DFT results

formula & system & method & emission width at 300 K (hole capture at charge 0) [eV] \\
\hline
tetragonal magnesium fluoride & v$_{F}$ center & DD-RSH-CAM & 0.91 \\